Calculated properties

crystal  space group  case  functional  remark  result
Hf2ZrGaN  Cmcm  -  r²SCAN  -  real dielectric function ε$_{1}$(633 nm) 4.3; imaginary part of the dielectric function at 633 nm 18
trigonal IrGe$_{4}$  P3$_{1}$21  at T = 300 K  r²SCAN  metallic, and in good metals electrons carry most of the heat; the lattice part leaves out scattering by electrons, so may be too high  phonon thermal conductivity along the a axis 4.3 W/m·K; κ$_{L}$ along b 4.3 W/m·K; lattice thermal conductivity along the c axis 4.9 W/m·K
orthorhombic SrYRh$_{6}$B$_{4}$  Pmmm  -  r²SCAN  -  NN Rh–B separation 2.17 Å; nearest-neighbour Sr–Sr distance 2.95 Å; nearest-neighbour Y–Y distance 2.95 Å
HfPdAl  P-62m  -  r²SCAN  -  density of states at the Fermi level 0.25 per eV per atom
triclinic Rb$_{3}$Ba$_{2}$W$_{2}$O$_{8}$(AsO$_{4}$)  P-1  -  r²SCAN0  -  E$_{form}$ -2.4 eV atom⁻¹
ordered Hf$_{0.5}$Zr$_{0.5}$O$_{2}$  P2$_{1}$  -  r²SCAN  -  frequency-pressure slope of the highest phonon mode 3.2 cm-1/GPa; −∂ln ν/∂ln V for the topmost phonon mode 0.93; minimum Grüneisen coefficient of vibrational modes with wavenumbers of at least 50 cm-1 0.29; elastic bulk modulus 213 GPa
orthorhombic Cs$_{2}$AgNbS$_{4}$  Fddd  hole-type charge carriers  r²SCAN + SOC  -  Seebeck coefficient at 300 K and a carrier concentration of 1e+18 cm⁻³ 695 μV/K; Seebeck coefficient at 300 K and a carrier concentration of 1e+19 cm⁻³ 497 μV/K; Seebeck coefficient at 300 K and a carrier concentration of 1e+20 cm⁻³ 300 μV/K; Seebeck coefficient at 300 K and a carrier concentration of 1e+21 cm⁻³ 107 μV/K
monoclinic Ba$_{2}$NbF$_{8}$  Cm  -  r²SCAN shifted to the HSE06 gap  -  calculated blueshift of the absorption onset from the bandgap 1.46 eV; direct absorption edge (α = 10 μm⁻¹) 3.80 eV; α at 589 nm (direct transitions only) 0.00 per μm; maximum theoretical PV efficiency for a 0.5-micrometer-thick absorber (direct absorption only) 0.6 %